Calculated properties

compound, symmetry, functional, remark, result
Mn3VSb2(PO4)6, R3, r2SCAN+U, -, net moment 2.00 μB/formula unit
KNaB2O4, "R-3, #148", r2SCAN, -, magnetic moment per formula unit 0.00 μB
UWC2, "Pnma, #62", r2SCAN, -, magnetic moment 0.00 μB/formula unit
TaFe6Ga, "P4/mmm, #123", PBEsol, another spin order may be lower, total spin moment per formula unit 11.39 μB
VRhSb, F-43m, TM, other calculations of this phase find no net moment, magnetic moment per formula unit 1.00 μB
RbLiAl2Se4, "P21/m, #11", HSEsol, -, net magnetisation 0.00 μB per formula unit
Nb18Sb11Te31, "P3m1, #156", r2SCAN+rVV10, the magnetic order is undecided, net magnetisation 12.11 μB per formula unit
LuScAu, "Pnma, #62", r2SCAN, -, total magnetic moment 0.00 μB per formula unit
Ba3Sc4O9, R-3, PBE, -, magnetic moment 0.00 μB per formula unit
Mg3Sc4O6N2, "I4/mmm, #139", r2SCAN, -, magnetic moment per formula unit 0.00 μB
Y2IrO5, "R-3m, #166", r2SCAN, -, magnetic moment 0.00 μB per formula unit
La5Cu3GaSi4BrF, R3m, r2SCAN+rVV10, -, magnetic moment 0.00 μB/formula unit